[r2SCAN+rVV10] glycine silver nitrate [P2_1/c, monoclinic], (010)-oriented surface, Ag termination above O: surface formation energy = 0.54 J m-2
[r2SCAN meta-GGA] columbite calcium metaniobate, (110)-oriented surface, O termination above O and Nb: surface formation energy = 1.03 J m-2